Simulation summary

Q: What does r2SCAN+rVV10 with HSE06 band edges give for face-centered cubic Ag (111) on tetragonal Ba2OTe (001) (remark: this method failed a lab check: a barrier's change between two metals on one substrate)?
A: The n-type Schottky barrier is 0.653 eV and the p-type Schottky barrier is 1.76 eV.

Task: estimate the r2SCAN+rVV10 with HSE06 band edges result for TaN (10-10) (P-62m) on monoclinic InGa3N4 (010) [wurtzite (11-20)] (remark: this method failed a lab check: a barrier's change between two metals on one substrate).
Answer: n-type Schottky barrier 0.01 eV and p-type Schottky barrier 2.18 eV

Q: What does r2SCAN with HSE06 band edges give for AlGaAs2 (110) contacted by Ca (remark: this method failed a lab check: a barrier's change between two contacts on one III–V crystal; this method failed a lab check: a barrier's change between two nitrides or other such compounds on Si or Ge)?
A: The n-type Schottky barrier is 0.455 eV and the p-type Schottky barrier is 1.28 eV.

Task: estimate the r2SCAN+rVV10 with HSE06 band edges result for fcc Cu (111) on tetragonal ZnSiAs2 (110) (remark: this method failed a lab check: a barrier's change between two metals on one substrate).
Answer: n-type Schottky barrier 0.956 eV and p-type Schottky barrier 0.738 eV

Task: estimate the r2SCAN+rVV10 with HSE06 band edges result for the interface between Rh (001) and YVO4 (100) (zircon type).
Answer: n-type Schottky barrier 0.661 eV

Q: What does r2SCAN+rVV10 with HSE06 band edges give for monolayer GeS on TiSe2 (remark: this method failed a lab check: a barrier's change between two contacts, against spectra)?
A: The n-type Schottky barrier is 2.061 eV and the p-type Schottky barrier is 0.338 eV.

Task: estimate the r2SCAN with HSE06 band edges result for TaIr3 on AlN(0001) (remark: this method failed its lab check).
Answer: n-type Schottky barrier 3.39 eV and p-type Schottky barrier 2.22 eV

Q: What does r2SCAN+rVV10 with HSE06 band edges give for face-centered cubic Pt (111) on tetragonal CdAs2 (110) (remark: this method failed a lab check: a barrier's change between two metals on one substrate)?
A: The n-type Schottky barrier is 0.0109 eV and the p-type Schottky barrier is 0.898 eV.